{"formula": "monoclinic zinc hydrazinecarboxylate", "sg": "Pc, No. 7", "xc": "r2SCAN, static, by perturbation theory", "static SHG d_max (parallel polarizations) [pm/V]": 0.86, "static powder d_eff [pm/V]": 0.362}